First-principles data

According to r2SCAN+rVV10, Al(110) on top of MgAl2O4(110) (remark: this method failed a lab check: work of separation) has an ideal work of separation (W_sep) of 1.48 J m-2. According to DFT-HSE06, MgAlGaSnAs4 [I-4] (at 2 GPa) has a lowest optical phonon frequency at Γ (imaginary shown as negative) of 72.82 cm^-1.